First-principles data

## Sr3GeO5 (No. 130), hole carriers
HSE06+SOC results
Seebeck coefficient S at T = 600 K and doping concentration 1e+18 cm⁻³: 849 uV/K
Seebeck coefficient S at T = 600 K and doping concentration 1e+19 cm⁻³: 651 uV/K
Seebeck coefficient S at T = 600 K and doping concentration 1e+20 cm⁻³: 452 uV/K
Seebeck coefficient S at T = 600 K and doping concentration 1e+21 cm⁻³: 253 uV/K

## Rb3(B12H12)Br (No. 166), hole carriers
HSE06+SOC results
Seebeck coefficient S at T = 600 K and doping concentration 1e+18 cm⁻³: 765 uV/K
Seebeck coefficient S at T = 600 K and doping concentration 1e+19 cm⁻³: 567 uV/K
Seebeck coefficient S at T = 600 K and doping concentration 1e+20 cm⁻³: 368 uV/K
Seebeck coefficient S at T = 600 K and doping concentration 1e+21 cm⁻³: 169 uV/K

## alpha-Ta2C, n-type conduction
r2SCAN+SOC results
remark: The undoped crystal's own electrons and holes change the coefficient by 10 μV/K or more up to 10²¹ per cm³ at 300 K, up to 10²¹ at 600 K and up to 10²¹ at 900 K, and the second set's often at heavier doping and lower temperature too. Those values hang on the overlap, and on giving electrons and holes the same relaxation time. r2SCAN can close a real gap. HSE06 gives these bands no gap
Seebeck coefficient S at T = 600 K and doping concentration 1e+18 cm⁻³: -51 uV/K
Seebeck coefficient S at T = 600 K and doping concentration 1e+19 cm⁻³: -51 uV/K
Seebeck coefficient S at T = 600 K and doping concentration 1e+20 cm⁻³: -50 uV/K
Seebeck coefficient S at T = 600 K and doping concentration 1e+21 cm⁻³: -47 uV/K

## Ca4N2S (No. 63), n-type conduction
HSE06+SOC results
Seebeck coefficient S at T = 600 K and doping concentration 1e+18 cm⁻³: -472 uV/K
Seebeck coefficient S at T = 600 K and doping concentration 1e+19 cm⁻³: -278 uV/K
Seebeck coefficient S at T = 600 K and doping concentration 1e+20 cm⁻³: -116 uV/K
Seebeck coefficient S at T = 600 K and doping concentration 1e+21 cm⁻³: -56 uV/K

## SrCaHf2O6 (Imm2), holes
r2SCAN+SOC results
Seebeck coefficient S at T = 600 K and doping concentration 1e+18 cm⁻³: 794 uV/K
Seebeck coefficient S at T = 600 K and doping concentration 1e+19 cm⁻³: 596 uV/K
Seebeck coefficient S at T = 600 K and doping concentration 1e+20 cm⁻³: 401 uV/K
Seebeck coefficient S at T = 600 K and doping concentration 1e+21 cm⁻³: 223 uV/K

## lithium oxide (Li2O) (No. 225), hole carriers
r2SCAN+SOC results
Seebeck coefficient S at T = 600 K and doping concentration 1e+18 cm⁻³: 829 uV/K
Seebeck coefficient S at T = 600 K and doping concentration 1e+19 cm⁻³: 630 uV/K
Seebeck coefficient S at T = 600 K and doping concentration 1e+20 cm⁻³: 433 uV/K
Seebeck coefficient S at T = 600 K and doping concentration 1e+21 cm⁻³: 240 uV/K

## BiSbTe3 (P2/m), holes
r2SCAN+SOC results
remark: The undoped crystal's own electrons and holes change the coefficient by 10 μV/K or more up to 10¹⁹ per cm³ at 300 K, up to 10²⁰ at 600 K and up to 10²⁰ at 900 K, and the second set's often at heavier doping and lower temperature too. Those values hang on the gap, and on giving electrons and holes the same relaxation time. r2SCAN usually makes a gap too narrow. HSE06 gives these bands a gap of 0.12 eV
Seebeck coefficient S at T = 600 K and doping concentration 1e+18 cm⁻³: 53 uV/K
Seebeck coefficient S at T = 600 K and doping concentration 1e+19 cm⁻³: 114 uV/K
Seebeck coefficient S at T = 600 K and doping concentration 1e+20 cm⁻³: 178 uV/K

## AlSiP (No. 160), hole carriers
HSE06+SOC results
Seebeck coefficient S at T = 600 K and doping concentration 1e+18 cm⁻³: 591 uV/K
Seebeck coefficient S at T = 600 K and doping concentration 1e+19 cm⁻³: 394 uV/K
Seebeck coefficient S at T = 600 K and doping concentration 1e+20 cm⁻³: 204 uV/K
Seebeck coefficient S at T = 600 K and doping concentration 1e+21 cm⁻³: 62 uV/K

## stannite CuZn2InS4, n-type conduction
HSE06+SOC results
Seebeck coefficient S at T = 600 K and doping concentration 1e+18 cm⁻³: -373 uV/K
Seebeck coefficient S at T = 600 K and doping concentration 1e+19 cm⁻³: -187 uV/K
Seebeck coefficient S at T = 600 K and doping concentration 1e+20 cm⁻³: -60 uV/K

## Ruddlesden–Popper Ba3Hf2S7 (No. 139), hole carriers
r2SCAN+SOC results
remark: The undoped crystal's own electrons and holes change the coefficient by 10 μV/K or more up to 10¹⁸ per cm³ at 900 K, and the second set's often at heavier doping and lower temperature too. Those values hang on the gap, and on giving electrons and holes the same relaxation time. r2SCAN usually makes a gap too narrow. HSE06 gives these bands a gap of 1.49 eV
Seebeck coefficient S at T = 600 K and doping concentration 1e+18 cm⁻³: 707 uV/K
Seebeck coefficient S at T = 600 K and doping concentration 1e+19 cm⁻³: 509 uV/K
Seebeck coefficient S at T = 600 K and doping concentration 1e+20 cm⁻³: 318 uV/K
Seebeck coefficient S at T = 600 K and doping concentration 1e+21 cm⁻³: 162 uV/K

## alpha-LiAlO2 (No. 166), n-type conduction
r2SCAN+SOC results
Seebeck coefficient S at T = 600 K and doping concentration 1e+18 cm⁻³: -504 uV/K
Seebeck coefficient S at T = 600 K and doping concentration 1e+19 cm⁻³: -308 uV/K
Seebeck coefficient S at T = 600 K and doping concentration 1e+20 cm⁻³: -132 uV/K

## LiBa4CuO4(CO3)2 (No. 121), hole carriers
r2SCAN+SOC results
remark: The undoped crystal's own electrons and holes change the coefficient by 10 μV/K or more up to 10¹⁸ per cm³ at 900 K, and the second set's often at heavier doping and lower temperature too. Those values hang on the gap, and on giving electrons and holes the same relaxation time. r2SCAN usually makes a gap too narrow. HSE06 gives these bands a gap of 2.69 eV
Seebeck coefficient S at T = 600 K and doping concentration 1e+18 cm⁻³: 686 uV/K
Seebeck coefficient S at T = 600 K and doping concentration 1e+19 cm⁻³: 488 uV/K
Seebeck coefficient S at T = 600 K and doping concentration 1e+20 cm⁻³: 290 uV/K
Seebeck coefficient S at T = 600 K and doping concentration 1e+21 cm⁻³: 99 uV/K

## PdTeI2 (No. 2), n-type conduction
HSE06+SOC results
Seebeck coefficient S at T = 600 K and doping concentration 1e+18 cm⁻³: -406 uV/K
Seebeck coefficient S at T = 600 K and doping concentration 1e+19 cm⁻³: -360 uV/K
Seebeck coefficient S at T = 600 K and doping concentration 1e+20 cm⁻³: -182 uV/K
Seebeck coefficient S at T = 600 K and doping concentration 1e+21 cm⁻³: -77 uV/K

## SrZnPF (No. 129), n-type conduction
r2SCAN+SOC results
Seebeck coefficient S at T = 600 K and doping concentration 1e+18 cm⁻³: -473 uV/K
Seebeck coefficient S at T = 600 K and doping concentration 1e+19 cm⁻³: -278 uV/K
Seebeck coefficient S at T = 600 K and doping concentration 1e+20 cm⁻³: -105 uV/K

## AgTeSe3 (No. 12), n-type conduction
r2SCAN+SOC results
remark: The undoped crystal's own electrons and holes change the coefficient by 10 μV/K or more up to 10²⁰ per cm³ at 300 K, up to 10²⁰ at 600 K and up to 10²⁰ at 900 K, and the second set's often at heavier doping and lower temperature too. Those values hang on the overlap, and on giving electrons and holes the same relaxation time. r2SCAN can close a real gap. HSE06 gives these bands a gap of 0.16 eV
Seebeck coefficient S at T = 600 K and doping concentration 1e+18 cm⁻³: -35 uV/K
Seebeck coefficient S at T = 600 K and doping concentration 1e+19 cm⁻³: -39 uV/K
Seebeck coefficient S at T = 600 K and doping concentration 1e+20 cm⁻³: -66 uV/K
Seebeck coefficient S at T = 600 K and doping concentration 1e+21 cm⁻³: -40 uV/K

## Sr5Mo2N7 (P-1), electrons
HSE06+SOC results
Seebeck coefficient S at T = 600 K and doping concentration 1e+18 cm⁻³: -697 uV/K
Seebeck coefficient S at T = 600 K and doping concentration 1e+19 cm⁻³: -498 uV/K
Seebeck coefficient S at T = 600 K and doping concentration 1e+20 cm⁻³: -302 uV/K
Seebeck coefficient S at T = 600 K and doping concentration 1e+21 cm⁻³: -118 uV/K

## AuAsO3 (No. 12), n-type conduction
r2SCAN+SOC results
remark: The undoped crystal's own electrons and holes change the coefficient by 10 μV/K or more up to 10²⁰ per cm³ at 300 K, up to 10²⁰ at 600 K and up to 10²⁰ at 900 K, and the second set's often at heavier doping and lower temperature too. Those values hang on the overlap, and on giving electrons and holes the same relaxation time. r2SCAN can close a real gap. HSE06 gives these bands a gap of 0.30 eV
Seebeck coefficient S at T = 600 K and doping concentration 1e+18 cm⁻³: -10 uV/K
Seebeck coefficient S at T = 600 K and doping concentration 1e+19 cm⁻³: -15 uV/K
Seebeck coefficient S at T = 600 K and doping concentration 1e+20 cm⁻³: -57 uV/K
Seebeck coefficient S at T = 600 K and doping concentration 1e+21 cm⁻³: -36 uV/K

## Mg3Te2Se (No. 9), n-type conduction
HSE06+SOC results
Seebeck coefficient S at T = 600 K and doping concentration 1e+18 cm⁻³: -378 uV/K
Seebeck coefficient S at T = 600 K and doping concentration 1e+19 cm⁻³: -195 uV/K
Seebeck coefficient S at T = 600 K and doping concentration 1e+20 cm⁻³: -102 uV/K

## calcium silver bismuth fluoride (CaAgBiF6) (No. 102), n-type conduction
HSE06+SOC results
remark: The electrons are so heavy that they may hop rather than move in bands, which the calculation assumes
Seebeck coefficient S at T = 600 K and doping concentration 1e+18 cm⁻³: -797 uV/K
Seebeck coefficient S at T = 600 K and doping concentration 1e+19 cm⁻³: -599 uV/K
Seebeck coefficient S at T = 600 K and doping concentration 1e+20 cm⁻³: -400 uV/K
Seebeck coefficient S at T = 600 K and doping concentration 1e+21 cm⁻³: -199 uV/K

## SrAg2GeS4 (No. 23), n-type conduction
HSE06+SOC results
Seebeck coefficient S at T = 600 K and doping concentration 1e+18 cm⁻³: -424 uV/K
Seebeck coefficient S at T = 600 K and doping concentration 1e+19 cm⁻³: -234 uV/K
Seebeck coefficient S at T = 600 K and doping concentration 1e+20 cm⁻³: -102 uV/K

## magnesium cadmium sulfide (MgCd4S5) (No. 82), hole carriers
r2SCAN+SOC results
Seebeck coefficient S at T = 600 K and doping concentration 1e+18 cm⁻³: 715 uV/K
Seebeck coefficient S at T = 600 K and doping concentration 1e+19 cm⁻³: 517 uV/K
Seebeck coefficient S at T = 600 K and doping concentration 1e+20 cm⁻³: 321 uV/K
Seebeck coefficient S at T = 600 K and doping concentration 1e+21 cm⁻³: 140 uV/K

## monoclinic Cu2GeS3, hole carriers
HSE06+SOC results
Seebeck coefficient S at T = 600 K and doping concentration 1e+18 cm⁻³: 649 uV/K
Seebeck coefficient S at T = 600 K and doping concentration 1e+19 cm⁻³: 452 uV/K
Seebeck coefficient S at T = 600 K and doping concentration 1e+20 cm⁻³: 263 uV/K
Seebeck coefficient S at T = 600 K and doping concentration 1e+21 cm⁻³: 112 uV/K

## Sc2SiS (R-3m), holes
r2SCAN+SOC results
remark: The undoped crystal's own electrons and holes change the coefficient by 10 μV/K or more up to 10²¹ per cm³ at 300 K, up to 10²¹ at 600 K and up to 10²¹ at 900 K, and the second set's often at heavier doping and lower temperature too. Those values, of which some even have their sign reversed, hang on the overlap, and on giving electrons and holes the same relaxation time. r2SCAN can close a real gap. HSE06 gives these bands no gap
Seebeck coefficient S at T = 600 K and doping concentration 1e+18 cm⁻³: -11 uV/K
Seebeck coefficient S at T = 600 K and doping concentration 1e+19 cm⁻³: -11 uV/K
Seebeck coefficient S at T = 600 K and doping concentration 1e+20 cm⁻³: -11 uV/K
Seebeck coefficient S at T = 600 K and doping concentration 1e+21 cm⁻³: -9 uV/K

## zinc tin phosphide (ZnSnP2) (No. 115), hole carriers
r2SCAN+SOC results
remark: The undoped crystal's own electrons and holes change the coefficient by 10 μV/K or more up to 10¹⁸ per cm³ at 900 K, and the second set's often at heavier doping and lower temperature too. Those values hang on the gap, and on giving electrons and holes the same relaxation time. r2SCAN usually makes a gap too narrow. HSE06 gives these bands a gap of 1.27 eV
Seebeck coefficient S at T = 600 K and doping concentration 1e+18 cm⁻³: 611 uV/K
Seebeck coefficient S at T = 600 K and doping concentration 1e+19 cm⁻³: 415 uV/K
Seebeck coefficient S at T = 600 K and doping concentration 1e+20 cm⁻³: 229 uV/K
Seebeck coefficient S at T = 600 K and doping concentration 1e+21 cm⁻³: 83 uV/K